Computed values

Ti$_4$TaCu$_5$ in P4/mmm; DFT-PBEsol (remark: doubtful: two programs disagree under PBEsol); Im(ñ) at 589 nm: 2.884